Computed values

DFT-HSE06 run on cubic yttria, Ge-for-Y substitution next to an O monovacancy (remark: some electrons of Ge_Y(-2) may be the host's own) finished: binding energy Eb for (Ge_Y-V_O)′′ from Ge_Y′′ + V_O× (positive means attraction) = 1.64 eV
optPBE-vdW run on Co4EuP3 (space group #123) finished: net magnetic moment μ = 0.85 μB per atom